First-principles data

crystal & space group & method & result \\
\hline
α-Sn & - & r2SCAN & cell volume 282.9 Å³; number of atoms in the cell 8; volume per atom 35.36 Å³ \\
Ni$_{5}$Ag$_{3}$ & Pmm2 & PBEsol & cell volume 102.1 Å³; number of formula units Z 1; volume per atom 12.76 Å³ \\
KNaPbP$_{2}$ & P-4m2 & PET-MAD-S 1.6 (machine-learned potential) & cell volume 161.1 Å³; number of atoms in the cell 5; volume per atom 32.22 Å³ \\
CrAu$_{6}$Zn & P4/mmm & r2SCAN & cell volume (Z = 1) 134.9 Å³ \\
tetragonal Fe$_9$CeSi$_4$ & I4/mcm, no. 140 & r2SCAN & cell volume 740.9 Å³; number of atoms in the cell 56 \\
KYI$_{3}$ & P6$_{3}$22 & r2SCAN+rVV10 & cell volume 437.6 Å³; number of atoms in the cell 10; volume per atom 43.76 Å³ \\
HfGeO4 & I41/a & r2SCAN+rVV10 & cell volume (24 atoms) 246.2 Å³ \\
RbBa$_{2}$TaO$_{5}$ & Immm & HSE06 & cell volume 319.5 Å³; number of formula units Z 2 \\